DFT results

At the r2SCAN level, a neutral Xe interstitial defect in Cu₂F₈La (space group I422) (33-atom supercell) (remark: doubtful: the cell isn't fully relaxed) shows a D(E) averaged from about 0.4 eV below to about 0.4 eV above E_F of 0.359 states/eV per atom, a spin polarisation near the Fermi level of -25.77 %, a total spin moment m_s of the cell of 7.403 μB and a highest spin moment of any atom of 1.147 μB.

According to N12, TaTe₈W₃ (space group P-6m2) (remark: doubtful) has a D(E) averaged from about 0.4 eV below to about 0.4 eV above E_F of 0.304 states/eV per atom.

According to WC, CdPt₂Sc (space group Fmmm) has a D(E) averaged from about 0.4 eV below to about 0.4 eV above E_F of 0.364 states/eV per atom.

At the HSE06 level, a neutral Ge interstitial in La2ScGe2 (space group P4/mbm) (30-atom cell) shows a D(E) averaged from about 0.4 eV below to about 0.4 eV above E_F of 0.462 states/eV per atom.

According to TM, NSc₂TiZn (space group P4/mmm) has a D(E) averaged from about 0.4 eV below to about 0.4 eV above E_F of 0.555 states/eV per atom.

At the HSEsol level, substitutional Mg on the In site in Au₂CoInPd (space group P3m1) (1 of 6 replaced) shows a D(E) averaged from about 0.4 eV below to about 0.4 eV above E_F of 0.360 states/eV per atom, a total spin moment m_s of the cell of 0.011 μB and a highest spin moment of any atom of 2.171 μB.

According to mBEEF, Cr₃Fe₂Ir₄ (space group Immm) (remark: not the ground state) has a D(E) averaged from about 0.4 eV below to about 0.4 eV above E_F of 0.989 states/eV per atom, a spin polarisation near the Fermi level of 9.24 % and a highest spin moment of any atom of 2.934 μB.

At the optB88-vdW level, NiPtZn₆ (space group P4/nmm) ((2,2) superlattice) shows a D(E) averaged from about 0.4 eV below to about 0.4 eV above E_F of 0.266 states/eV per atom.

According to LDA, CoPtO4 (space group I41md) (spins ferromagnetic) has a D(E) averaged from about 0.4 eV below to about 0.4 eV above E_F of 0.684 states/eV per atom, a spin polarisation near the Fermi level of -5.47 % and a highest spin moment of any atom of 0.986 μB.

At the r2SCAN level, Ag₃Ti₄ZnZr₄ (space group I4mm) shows a D(E) averaged from about 0.4 eV below to about 0.4 eV above E_F of 0.823 states/eV per atom.

At the HSE06 level, Al₂NiPt (space group Fm-3m) shows a D(E) averaged from about 0.4 eV below to about 0.4 eV above E_F of 0.279 states/eV per atom.

At the r²SCAN+SOC level, MoN₄Ta₃ (space group P2/m) shows a D(E) averaged from about 0.4 eV below to about 0.4 eV above E_F of 0.338 states/eV per atom.

At the r2SCAN level, Cr₁₀MnW (space group P-1) shows a D(E) averaged from about 0.4 eV below to about 0.4 eV above E_F of 0.815 states/eV per atom.

According to HSE06, ordered Hf₀.₅Ti₀.₅Ag₅ (space group I4/mmm) has a D(E) averaged from about 0.4 eV below to about 0.4 eV above E_F of 0.470 states/eV per atom.

At the LDA level, Zr4S3SeTe4 (space group P3m1) shows a D(E) averaged from about 0.4 eV below to about 0.4 eV above E_F of 0.362 states/eV per atom.

According to rev-vdW-DF2, S₄Se₄Sn₃Ti (space group Pm) (+3% axial strain in the [010] direction) has a D(E) averaged from about 0.4 eV below to about 0.4 eV above E_F of 0.327 states/eV per atom, a strain energy E_s of 5.367 meV per atom and a uniaxial stress (+ tensile, − compressive) of 2.218 GPa.

At the HSE06 level, Co₂Fe₅Ni₅ (space group C2/m) shows a D(E) averaged from about 0.4 eV below to about 0.4 eV above E_F of 0.284 states/eV per atom, a spin polarisation near the Fermi level of -30.34 % and a highest spin moment of any atom of 3.279 μB.

At the HISS level, ordered W₀.₇₅Mo₀.₂₅Ta₂ (space group Immm) shows a D(E) averaged from about 0.4 eV below to about 0.4 eV above E_F of 0.749 states/eV per atom.

According to LDA (VWN), Ga₃Mn₂Ru (space group P4/mmm) has a D(E) averaged from about 0.4 eV below to about 0.4 eV above E_F of 0.822 states/eV per atom, a spin polarisation near the Fermi level of -30.26 % and a highest spin moment of any atom of 2.651 μB.

According to LDA, Al₂MnTi (space group P4/mmm) has a D(E) averaged from about 0.4 eV below to about 0.4 eV above E_F of 0.755 states/eV per atom, a spin polarisation near the Fermi level of -17.33 % and a highest spin moment of any atom of 2.523 μB.

According to PBEsol, substitutional Ni on the Sn site in CoSn₂ (space group I4/mcm) (25% Ni doping) has a D(E) averaged from about 0.4 eV below to about 0.4 eV above E_F of 0.790 states/eV per atom.

According to r²SCAN+SOC, Ti (space group P6/mmm) (remark: doubtful: the average over energy may be far from the value at the Fermi level itself, and can even change the other way) has a D(E) averaged from about 0.4 eV below to about 0.4 eV above E_F of 1.031 states/eV per atom.

According to GFN1-xTB (tight binding), Al₂As₃B₅N₄ (space group Imm2) (constrained to the Al₂B₅N₄P₃ lattice) has a D(E) averaged from about 0.4 eV below to about 0.4 eV above E_F of 0.296 states/eV per atom.

At the PBEsol level, a neutral C-on-Mo antisite (site 1 of 2) in TiMoSiC3 (space group P3m1) (48-atom cell) shows a D(E) averaged from about 0.4 eV below to about 0.4 eV above E_F of 0.233 states/eV per atom.